Computed values

Ba2SrSc (Pmmm) by TM -> unit cell volume 180.6 Å³, number of formula units Z 1
elemental rhodium by GFN1-xTB (tight binding) -> cell volume V 56.88 Å³, number of atoms in the cell 4, volume per atom 14.22 Å³
CaNiF6 (R-3) by r2SCAN -> cell volume V (hexagonal axes) 306.6 Å³, number of atoms in the cell 24
CoAu2CuSn2 (Immm) by HSE06 (remark: not the ground state; doubtful) -> conventional cell volume (Z = 2) 220.8 Å³, volume per atom 18.40 Å³
hexagonal graphite (carbon) by LDA -> cell volume (4 atoms) 34.16 Å³, volume per atom 8.540 Å³
In6GaN6Sb (R3m) by PBEsol -> unit cell volume (hexagonal axes) 711.1 Å³, number of atoms in the cell 42, volume per atom 16.93 Å³
cubic sodium tetrathioantimonate by r²SCAN+rVV10 -> volume of the conventional unit cell (Z = 2) 360.0 Å³
Ge4As2Te (R-3m) by r²SCAN+D4 -> unit cell volume (hexagonal axes, 21 atoms) 450.7 Å³
TiRu2Ni (P4/mmm) by HSE03 -> unit cell volume 51.91 Å³, number of formula units Z 1
MgFeNi2B2 (C222) by PBE -> unit cell volume 365.4 Å³, number of atoms in the cell 36
Cu2Ag2Au7 (Imm2) by r2SCAN -> cell volume 372.9 Å³, number of atoms in the cell 22
potassium iodide (Fm-3m) by RPBE -> conventional cell volume (8 atoms) 409.6 Å³
BaLaFeRuO6 (I-4) by PBEsol (remark: doubtful) -> conventional cell volume 243.1 Å³, number of formula units Z 2
NaAg3Li4S4 (P-43m) by LDA -> unit cell volume 205.4 Å³, number of formula units Z 1, volume per atom 17.12 Å³
strontium dihydroxide (Pnma) by vdW-DF-cx -> unit cell volume 228.6 Å³, number of atoms in the cell 20
zinc-blende ZnSe (F-43m) by r²SCAN+rVV10 -> unit cell volume 179.5 Å³, number of atoms in the cell 8